{"compound": "TcFe4", "space_group": "Fmmm", "system": "(101) surface", "method": "r²SCAN", "surface energy per unit area [J/m²]": 2.64}
{"compound": "Ga3Nb5(211) surface", "space_group": "I4/mcm, tetragonal", "method": "r²SCAN", "surface energy per unit area [J/m²]": 2.39}
{"compound": "η-Ni2Nb3Si(311) surface", "system": "spin polarisation off", "method": "r²SCAN", "surface energy per unit area [J/m²]": 2.64}
{"compound": "Hf2N (dihafnium nitride)", "space_group": "Pnnm, orthorhombic", "system": "(010) slab, 13.6 Å thin film", "method": "GGA-PBEsol", "surface energy per unit area [J/m²]": 2.77}
{"compound": "Rb3K4Mg8Ga8(NO)F48·H2O(100) surface", "space_group": "P1, triclinic", "method": "r²SCAN", "surface energy per unit area [J/m²]": 0.63}
{"compound": "uzonite (tetraarsenic pentasulfide)", "system": "(011) slab", "method": "r2SCAN+rVV10", "surface energy per unit area [J/m²]": 0.17}
{"compound": "InRbPo(001) surface", "space_group": "Cmcm, orthorhombic", "system": "11.0 Å thin film", "method": "GGA-PBEsol", "surface energy per unit area [J/m²]": 0.29}
{"compound": "BaLa2Se4", "space_group": "I-42d", "system": "(110) surface", "method": "r²SCAN", "surface energy per unit area [J/m²]": 0.63}
{"compound": "RhFe3Si4(10-11) surface", "space_group": "R3, rhombohedral", "method": "r²SCAN", "surface energy per unit area [J/m²]": 1.89}
{"compound": "RhMnP(010) surface", "space_group": "Pnma, orthorhombic", "system": "7.2 Å thin film", "method": "GGA-PBEsol", "surface energy per unit area [J/m²]": 2.06}
{"compound": "MgTe (magnesium telluride)", "space_group": "P4_2/mnm, tetragonal", "system": "(100) slab, terminated by Mg over Te", "method": "r2SCAN+rVV10", "surface energy per unit area [J/m²]": 0.34}
{"compound": "AgAu8Pd2(001) surface", "space_group": "C2/m, monoclinic", "system": "12.3 Å thin film", "method": "EAM (force field)", "surface energy per unit area [J/m²]": 1.40}
{"compound": "kesterite-type copper magnesium tin selenide(211) surface", "method": "r²SCAN", "surface energy per unit area [J/m²]": 0.48}
{"compound": "KAlSb4", "space_group": "Pnma", "system": "(203) surface", "method": "r²SCAN", "remark": "may be polar", "surface energy per unit area [J/m²]": 0.48}
{"compound": "Ti6Ni7Ga16", "space_group": "Fm-3m", "system": "(110) surface, no spin", "method": "r2SCAN+rVV10", "surface energy per unit area [J/m²]": 1.66}
{"compound": "Sn4P3", "space_group": "R-3m", "system": "(10-17) surface", "method": "GGA-PBEsol", "surface energy per unit area [J/m²]": 0.49}
{"compound": "Nb3Si2(101) surface", "space_group": "P4/mbm, tetragonal", "system": "9.3 Å thin film", "method": "SevenNet-l3i5 (machine-learned potential)", "surface energy per unit area [J/m²]": 2.56}
{"compound": "CoV(110) surface", "space_group": "Pm-3m, cubic", "method": "r²SCAN", "surface energy per unit area [J/m²]": 2.81}
{"compound": "Sc3InN2", "space_group": "P63/mmc", "system": "(10-12) surface", "method": "r2SCAN+rVV10", "surface energy per unit area [J/m²]": 1.72}
{"compound": "Pt2Ti(110) surface", "space_group": "Immm, orthorhombic", "method": "r²SCAN", "surface energy per unit area [J/m²]": 1.74}
{"compound": "Ag2IrY3(10-10) surface", "space_group": "P-3m1, trigonal", "system": "17.1 Å thin film", "method": "PET-OMat-S (machine-learned potential)", "surface energy per unit area [J/m²]": 0.92}
{"compound": "Sc4S(10-11) surface", "space_group": "R-3m, rhombohedral", "system": "terminated by Sc over Sc and S", "method": "r²SCAN", "surface energy per unit area [J/m²]": 1.21}
{"compound": "LaWN3 (lanthanum tungsten nitride)", "space_group": "Pna2_1, orthorhombic", "system": "(111) slab", "method": "r²SCAN", "remark": "may be polar", "surface energy per unit area [J/m²]": 1.51}
{"compound": "MoIn2O6(110) surface", "space_group": "P4_2/mnm, tetragonal", "method": "r²SCAN", "surface energy per unit area [J/m²]": 0.82}